Q: What does DFT-HSE06 give for In2STeSe (Cc) (remark: doubtful: it includes the strain energy of another functional's geometry)?
A: The formation energy referenced to the Imm2 phases of In2STe2 and In2SSe2 is 3.401 meV atom⁻¹.